Calculated properties

We ran r2SCAN+rVV10 on I4/mmm Mn2Au(001) on Pnma BaBr2(100), fit 2 and found that its smallest cross-interface atomic separation is 2.63 Å and its interface dipole potential is 0.294 eV.
We ran r2SCAN+U on FeGaTeO6 (P-31c) and found that its Fe spin moment magnitude (with SOC) is 4.09 μB.